| Compound | Space group | System | Theory | E_vac − EF [eV] |
|---|---|---|---|---|
| Sc₅As₂Se | Pnma | (011) facet, outermost layer As, subsurface Sc | r2SCAN | 3.46 |
| PrOs4B4 | P42/n | (001) surface, ending in Os2B2 over Pr | r2SCAN | 4.20 |
| CoCrErSi₂ | P4/nmm | (201) facet | r2SCAN | 3.80 |
| Pt4Ge2SiB | P21 | (20-1) surface | PBEsol | 4.91 |
| IrB2 | Pmmn | (100) surface, 7.8 Å film | LDA | 5.47 |
| Ni₇CoSi₈ | P-1 | (01-1) facet, outermost layer Ni, subsurface Si, Ni, Si, Si and Ni | r2SCAN | 4.82 |
| Co₃HfB₂ | P6/mmm | (10-10) facet, outermost layer B, subsurface 2 Co | r2SCAN | 5.35 |
| Sb₄AsTe₄ | P-3m1 | (01-12) facet | r2SCAN+rVV10 | 4.48 |
| CeMgTl | P-62m | (10-11) surface, ending in Ce over Mg | r2SCAN | 2.72 |
| plutonium monosulphide | R-3m | (10-11) facet, outermost layer S, subsurface Pu | r2SCAN | 5.74 |
| Ni₇Co₂ | P-31m | (10-10) facet, outermost layer 3 Ni, subsurface CoNi₂ | r2SCAN | 4.39 |
| Al₃Ru₆NbTi₂ | P-3m1 | (10-10) facet, d_slab = 7.4 Å | PBEsol | 4.23 |